| Compound | Symmetry | System | Theory | Remark | Result | expt. |
|---|---|---|---|---|---|---|
| delafossite PdCoO2 | - | Ca_Co center, 1 in 7 | DFT (LDA) | doubtful: it includes the strain energy of another functional's geometry | substitution energy -2.01 eV | - |
| lanthanum pyrosilicate | C2/m | H_i center, in the growth that favours it most | r2SCAN with HSE06 band edges | - | E_form at the VBM (q = +1) -2.19 eV; E_form at the VBM (q = -1) 5.80 eV | - |
| Fe2Co | P-3m1 | +3% biaxial strain in the (0001) plane | DFT (PBEsol) | - | softest optical mode frequency at q = 0 (negative if unstable) 190.0 1/cm | - |
| Au5Al2Bi | Immm | - | DFT (r2SCAN) | - | Au 5d electron count per atom (filled states) 9.7; mean energy of the filled gold 5d states measured from the Fermi level -5.01 eV; Al 3p electron count per atom (filled states) 2.3; mean energy of the filled aluminum 3p states measured from the Fermi level -4.20 eV; Bi 6s electron count per atom (filled states) 1.9; mean energy of the filled bismuth 6s states measured from the Fermi level -11.04 eV | - |
| ScRh2Ge | P4/mmm | - | DFT (r2SCAN) | - | first-neighbor distance r(Rh–Ge) 2.71 Å; first-neighbor distance r(Sc–Rh) 2.71 Å | - |
| Au7Pt | I4/mmm | - | DFT (PBEsol) | - | E_form 0.01 eV/atom | - |
| AcHfIrO6 | P312 | - | DFT (r2SCAN) | - | EFG V_zz (Ac) -24.3 ×10²¹ V/m²; η of the EFG at Ac 0.13; η of the EFG at Hf 0.60 | - |
| MoPt6Ga | P4/mmm | - | DFT (r2SCAN) | - | T_MF 317 K; paramagnetic Curie temperature θ_p 317 K | - |
| CaZnOSe | Cmc21 | - | DFT (r2SCAN) | - | bulk modulus B 69 GPa | - |
| europium dicarbide | C2/c | - | DFT (r2SCAN) | - | E_form -0.18 eV/atom | EuC2 (phase not stated): formation enthalpy = -15 kcal/mol (298 K) |
| CsMnNpCl6 | Imma | - | r2SCAN+U | - | energy above the convex hull 92 meV per atom; density ρ 3.27 g/cm^3 | - |
| Cu2Al5 | I4/mmm | - | WC | - | density of states within about 0.2 eV of the Fermi energy 0.370 states/eV per atom | - |